Computed values

PET-OMat-S (machine-learned potential) run on BMn3N3 [P4/mmm, #123] finished: conventional cell volume (Z = 1) = 65.23 Å³
SevenNet-0 (machine-learned potential) run on BaGe2 [P-3m1] finished: conventional cell volume = 86.62 Å³, number of formula units Z = 1
r2SCAN+rVV10 run on O5SnTi2 [P2_1/c, #14] finished: volume of the conventional unit cell (Z = 8) = 777.0 Å³, volume per atom = 12.14 Å³
DFT (r2SCAN) run on Ga12PdPr2 [P4/nbm, #125] finished: volume of the unit cell (30 atoms) = 575.7 Å³
DFT (PBEsol) run on PPdRh [F-43m, #216] finished: volume of the conventional unit cell (12 atoms) = 171.2 Å³
MACE-MPA-0 (machine-learned potential) run on HgPb2S4Zn [P3m1, #156] finished: volume of the conventional unit cell = 231.4 Å³, number of formula units Z = 1
DFT (r2SCAN) run on NiNb2O6 [Pbcn] finished: cell volume (36 atoms) = 400.0 Å³
DFT (PBE) run on Ge3O8Si [P2, #3] finished: cell volume = 109.8 Å³, number of formula units Z = 1, volume per atom = 9.148 Å³
DFT (r2SCAN) run on As2CaHfPt2 [P6_3/mmc, #194] finished: unit-cell volume (12 atoms) = 235.2 Å³, volume per atom = 19.60 Å³
r2SCAN+rVV10 run on TiBe12 [I4/mmm] finished: unit cell volume = 222.0 Å³, number of formula units Z = 2
DFT (r2SCAN) run on Ga2HfSe4 [P3m1, #156] finished: unit-cell volume (Z = 1) = 184.5 Å³
DFT (r2SCAN) run on AlMgNO [Pmc2_1, #26] finished: unit cell volume (Z = 2) = 88.52 Å³, volume per atom = 11.07 Å³
DFT (PBEsol) run on layered LiCoO2 [R-3m] finished: unit cell volume (hexagonal axes, 12 atoms) = 94.80 Å³, volume per atom = 7.900 Å³
DFT (r2SCAN) run on Cu3Ga3Ir7Li3Sb4Ti7 [R3, #146] finished: cell volume (hexagonal axes, 81 atoms) = 1238 Å³
DFT (PBE) run on monoclinic GeP (remark: it relaxed far from the starting structure) finished: unit cell volume (Z = 12) = 596.9 Å³
BEEF-vdW run on CoIn5Pd4 [P4/mmm, #123] finished: volume of the conventional unit cell (Z = 1) = 179.3 Å³, volume per atom = 17.93 Å³